Simulation summary

Within PBEsol, harmonic, Sr$_2$Ti$_2$O$_5$ [#123] is found to have a lowest optical phonon at Γ (negative if imaginary) by PBEsol of 96 cm⁻¹, a highest phonon at Γ without the LO shift by PBEsol of 714 cm⁻¹, a lowest phonon among the waves that double the cell (negative if imaginary) by PBEsol of 77 cm⁻¹, a most imaginary phonon (negative, or 0 if there is none) by PBEsol of 0 cm⁻¹, a top of the phonon spectrum by PBEsol of 777 cm⁻¹ and a mean phonon frequency by PBEsol of 300 cm⁻¹.

Within PBEsol, harmonic, LiPbOCl [C2/m] (element: Pb) is found to have a lowest optical phonon at Γ (negative if imaginary) by PBEsol of 24 cm⁻¹, a highest phonon at Γ without the LO shift by PBEsol of 551 cm⁻¹, a lowest phonon among the waves that double the cell (negative if imaginary) by PBEsol of -30 cm⁻¹, a most imaginary phonon (negative, or 0 if there is none) by PBEsol of -30 cm⁻¹ and a top of the phonon spectrum by PBEsol of 568 cm⁻¹.

Within PBEsol, harmonic, NeIr$_4$P$_{12}$ [#204] (element: Ne) is found to have a lowest optical phonon at Γ (negative if imaginary) by PBEsol of 146 cm⁻¹, a highest phonon at Γ without the LO shift by PBEsol of 478 cm⁻¹, a lowest phonon among the waves that double the cell (negative if imaginary) by PBEsol of 105 cm⁻¹, a most imaginary phonon (negative, or 0 if there is none) by PBEsol of 0 cm⁻¹, a top of the phonon spectrum by PBEsol of 516 cm⁻¹ and a mean phonon frequency by PBEsol of 305 cm⁻¹.

UPS [#129] was studied in PBEsol, harmonic, where its lowest optical phonon at Γ (negative if imaginary) by PBEsol equals 73 cm⁻¹, its highest phonon at Γ without the LO shift by PBEsol equals 348 cm⁻¹, its lowest phonon among the waves that double the cell (negative if imaginary) by PBEsol equals 18 cm⁻¹, its most imaginary phonon (negative, or 0 if there is none) by PBEsol equals 0 cm⁻¹, its top of the phonon spectrum by PBEsol equals 350 cm⁻¹ and its mean phonon frequency by PBEsol equals 203 cm⁻¹.

Within PBEsol, harmonic, TiAl3-type HfGa$_3$ (element: Ga) is found to have a lowest optical phonon at Γ (negative if imaginary) by PBEsol of 60 cm⁻¹, a highest phonon at Γ without the LO shift by PBEsol of 224 cm⁻¹, a lowest phonon among the waves that double the cell (negative if imaginary) by PBEsol of 67 cm⁻¹, a most imaginary phonon (negative, or 0 if there is none) by PBEsol of 0 cm⁻¹, a top of the phonon spectrum by PBEsol of 237 cm⁻¹ and a mean phonon frequency by PBEsol of 142 cm⁻¹.

Ti$_3$B$_4$Sb [#187] (element: Sb) was studied in PBEsol, harmonic, where its lowest optical phonon at Γ (negative if imaginary) by PBEsol equals 106 cm⁻¹, its highest phonon at Γ without the LO shift by PBEsol equals 805 cm⁻¹, its lowest phonon among the waves that double the cell (negative if imaginary) by PBEsol equals 70 cm⁻¹, its most imaginary phonon (negative, or 0 if there is none) by PBEsol equals 0 cm⁻¹, its top of the phonon spectrum by PBEsol equals 826 cm⁻¹ and its mean phonon frequency by PBEsol equals 439 cm⁻¹.

Within PBEsol, harmonic, Cs$_2$CuScCl$_6$ [#225] is found to have a lowest optical phonon at Γ (negative if imaginary) by PBEsol of 31 cm⁻¹, a highest phonon at Γ without the LO shift by PBEsol of 287 cm⁻¹, a lowest phonon among the waves that double the cell (negative if imaginary) by PBEsol of 31 cm⁻¹, a most imaginary phonon (negative, or 0 if there is none) by PBEsol of 0 cm⁻¹, a top of the phonon spectrum by PBEsol of 331 cm⁻¹ and a mean phonon frequency by PBEsol of 124 cm⁻¹.

H3OF [Cc] was studied in PBEsol, harmonic, where its lowest optical phonon at Γ (negative if imaginary) by PBEsol equals 104 cm⁻¹, its highest phonon at Γ without the LO shift by PBEsol equals 3137 cm⁻¹, its lowest phonon among the waves that double the cell (negative if imaginary) by PBEsol equals 50 cm⁻¹, its most imaginary phonon (negative, or 0 if there is none) by PBEsol equals 0 cm⁻¹, its top of the phonon spectrum by PBEsol equals 3142 cm⁻¹ and its mean phonon frequency by PBEsol equals 1075 cm⁻¹.

Within PBEsol, harmonic, half-Heusler TaIrGe (element: Ge) is found to have a lowest optical phonon at Γ (negative if imaginary) by PBEsol of 181 cm⁻¹, a highest phonon at Γ without the LO shift by PBEsol of 209 cm⁻¹, a lowest phonon among the waves that double the cell (negative if imaginary) by PBEsol of 90 cm⁻¹, a most imaginary phonon (negative, or 0 if there is none) by PBEsol of 0 cm⁻¹, a top of the phonon spectrum by PBEsol of 245 cm⁻¹ and a mean phonon frequency by PBEsol of 168 cm⁻¹.

Y$_5$Ge$_3$ [#193] was studied in PBEsol, harmonic, where its lowest optical phonon at Γ (negative if imaginary) by PBEsol equals 23 cm⁻¹, its highest phonon at Γ without the LO shift by PBEsol equals 214 cm⁻¹, its lowest phonon among the waves that double the cell (negative if imaginary) by PBEsol equals 32 cm⁻¹, its most imaginary phonon (negative, or 0 if there is none) by PBEsol equals 0 cm⁻¹, its top of the phonon spectrum by PBEsol equals 216 cm⁻¹ and its mean phonon frequency by PBEsol equals 135 cm⁻¹.